As3 Cr1 Mo1 P1 in Cm / GGA-PBEsol / unit cell volume (Z = 2) 180.4 Å³ / volume per atom 15.03 Å³
Mg1 O3 Zn2 in Immm / r²SCAN / unit cell volume 115.3 Å³ / number of formula units Z 2
Co3 Cu4 in R3m / GGA-PBEsol / unit cell volume (hexagonal axes, 21 atoms) 229.3 Å³
Al1 Ta1 in Pm$\bar{3}$m / optB88-vdW / unit cell volume (2 atoms) 33.60 Å³
Au3 Sr1 in R$\bar{3}$m / PET-OMAD-S (machine-learned potential) / unit cell volume (hexagonal axes) 280.0 Å³ / number of formula units Z 3
Cl6 In1 K1 Zn1 in C2 / PET-MAD-S 1.6 (machine-learned potential) / unit cell volume 502.8 Å³ / number of atoms in the cell 18
Cu2 Ge1 Pd6 in P$\bar{6}$2m / r²SCAN / unit cell volume 127.9 Å³ / number of atoms in the cell 9 / volume per atom 14.21 Å³
ScHf3C2S2 in P3m1 / HSE / unit cell volume 119.2 Å³ / number of atoms in the cell 8
Cl5 Cs1 Sn2 in I4/mcm / r2SCAN+rVV10 / unit cell volume 960.6 Å³ / number of formula units Z 4
Ba1 La1 P2 Pd2 in P$\bar{3}$m1 / PET-MAD-S 1.6 (machine-learned potential) / unit cell volume (6 atoms) 136.0 Å³
Fe2 O14 Pb3 Si4 in P321 / PBE+U / unit cell volume (Z = 1) 297.4 Å³ / volume per atom 12.93 Å³
VNO5 in P4/nmm / SevenNet-0+D3(BJ) (machine-learned potential) / unit cell volume (Z = 2) 151.3 Å³
PdSe6Br2 in P-1 / r2SCAN+rVV10 / unit cell volume 240.9 Å³ / number of atoms in the cell 9
Hf1 In1 Zr2 in P4/mmm / r²SCAN / unit cell volume 87.95 Å³ / number of atoms in the cell 4
BaGeAs in P-6m2 / MS2 / unit cell volume (Z = 1) 85.68 Å³ / volume per atom 28.56 Å³
Ca2 N3 Ta1 in C2/c / DFT-LDA / unit cell volume 353.5 Å³ / number of formula units Z 4